1. IrSmSi3 (space group No. 107): DFT-HSE06 Sa (undoped, 300 K) 4 uV/K, Sa (undoped, 600 K) 6 uV/K, Sa (undoped, 900 K) 5 uV/K, intrinsic c-axis thermopower at 300 K 4 uV/K, intrinsic c-axis thermopower at 600 K 8 uV/K, intrinsic c-axis thermopower at 900 K 12 uV/K